Q: What does rigid-ion Morse (force field) give for ordered Ge₀.₂₅Si₀.₇₅O₂ (P3m1)?
A: The unit cell volume is 215.2 Å³ and the number of atoms in the cell is 12.

Q: What does r2SCAN+rVV10 give for C₉H₅N (P-1)?
A: The unit cell volume is 321.9 Å³ and the number of atoms in the cell is 30.

Q: What does r2SCAN+rVV10 give for Na₂PtS₂ (Immm)?
A: The volume of the unit cell is 195.2 Å³ and the number of atoms in the cell is 10.

Task: estimate the DFT-r2SCAN result for Ti₃Pb (Cmcm).
Answer: volume of the unit cell 294.1 Å³ and number of formula units Z 4

Q: What does DFT (LDA) give for In₂Ga₂NP₂As (Pmm2)?
A: The unit cell volume is 161.4 Å³, the number of formula units Z is 1 and the volume per atom is 20.17 Å³.

Q: What does PET-MAD-S 1.6 (machine-learned potential) give for VMo₂ (C2/m)?
A: The volume of the conventional unit cell is 178.6 Å³, the number of atoms in the cell is 12 and the volume per atom is 14.88 Å³.

Task: estimate the DFT-PBEsol result for brookite titania (Pbca).
Answer: volume of the conventional unit cell (Z = 8) 256.0 Å³

Task: estimate the PBE+D2 result for zinc silicon nitride (ZnSiN₂) (R3m).
Answer: unit cell volume (hexagonal axes) 127.1 Å³ and number of atoms in the cell 12

Task: estimate the MS-PBEl result for Mg₃Sc₃Cu₂ (P-62m).
Answer: unit cell volume 164.5 Å³ and number of formula units Z 1

Q: What does DFT-r2SCAN give for VNi₅ (Cmmm)?
A: The volume of the unit cell (Z = 2) is 128.5 Å³ and the volume per atom is 10.70 Å³.

Task: estimate the DFT-PBEsol result for CsFeF₆ (R-3m).
Answer: unit cell volume (hexagonal axes) 416.4 Å³ and number of formula units Z 3

Q: What does DFT-r2SCAN give for HfTaCSi (R3m)?
A: The unit cell volume (hexagonal axes) is 176.3 Å³ and the number of formula units Z is 3.

Q: What does r2SCAN+U give for CsCuO₂ (Cmcm)?
A: The cell volume is 350.6 Å³ and the number of formula units Z is 4.

Task: estimate the DFT-PBEsol result for BaSrPt (P3m1).
Answer: conventional cell volume 120.2 Å³, number of atoms in the cell 3 and volume per atom 40.06 Å³

Q: What does DFT-PBEsol give for ordered PbS₀.₅Te₀.₅ (P4/mmm)?
A: The unit cell volume (4 atoms) is 119.6 Å³.

Q: What does MACE-MPA-0 (machine-learned potential) give for KRbSnI₆ (Pc)?
A: The unit cell volume (Z = 2) is 820.4 Å³.